Calculated properties

We ran r²SCAN on a ZrCuGe₂(101) slab (space group #129) and found that its E_vac − E_F is 4.90 eV.
When Ba₂GaO₃ (space group #2) is calculated with r²SCAN, the total magnetic moment per atom is 0.00 μB/atom.
When delta′-LiAl₃ is calculated with r²SCAN, the shear modulus of elasticity is 50 GPa and the modulus of elasticity in tension is 120 GPa.
When the point defect Laᵢ⁰ in LaPtSb (space group #186) (24-atom cell) is calculated with OFR2, the average DOS within approximately ±0.4 eV of the Fermi level is 0.432 states/eV per atom.
We ran r²SCAN on Ca₄MgTa₃N₈ (space group #166) and found that its Re(ε) at 633 nm is 6.6 and its ε_2 at 633 nm is 1.4.
We ran r²SCAN+rVV10 on amorphous Si₉C (mass density 2.368 g cm⁻³) (remark: a learned potential made the glass) and found that its 300 K min. thermal conductivity (Cahill-Pohl) is 1.1 W/m-K, its Cahill-Pohl minimum thermal conductivity at high temperature is 1.4 W/m-K, its longitudinal sound velocity is 8.12 km/s and its shear wave speed is 4.77 km/s.
When ScHfSnC (space group P63mc) is calculated with r²SCAN, the Hf NQCC (absolute value) is 842 MHz, the highest NQR transition frequency for Hf is 180 MHz, the principal EFG component V_zz at the Sn site is -33.3 ×10²¹ V/m², the electric field gradient asymmetry η at the tin nucleus is 0.00, the principal EFG component V_zz at the C site is 0.39 ×10²¹ V/m² and the electric field gradient asymmetry η at the carbon nucleus is 0.00.
We ran MACE-MPA-0 (machine-learned potential) on Sc3Pd2Ag (space group P4/mmm) and found that its lowest ω_opt(Γ) (< 0 if imaginary) is 65.64 cm^-1.
When interstitial F in SrCuTeF (space group P4/nmm) is calculated with r²SCAN with HSE06 band edges, the acceptor level (0/-) above E_v is 0.08 eV and the acceptor level (0/-) below E_c is 2.46 eV.
When Pd₅Cu₃ (space group #65) is calculated with r²SCAN, the length of lattice vector a is 7.423 Å, the cell length b is 7.736 Å and the c-axis lattice parameter is 3.823 Å.
We ran r²SCAN+rVV10 and r²SCAN on chalcopyrite LiGaTe2 (space group I-42d) and found that its vibrational frequency with the highest IR intensity is 324 cm^-1, its intensity of the strongest infrared line is 364 km/mol, its total intensity of the IR-active modes is 847 km/mol and its wavenumber of the highest-lying longitudinal polar phonon is 345 cm^-1.
When Ni₃PtO₆ (space group #146) is calculated with r²SCAN+U, the shear modulus of elasticity is 82.1 GPa, the modulus of elasticity in tension is 216 GPa, the Poisson's ratio (μ) is 0.32, the ρ_calc is 7.84 g/cm^3, the hydrostatic bulk modulus is 194 GPa and the universal anisotropy index A^U is 0.05.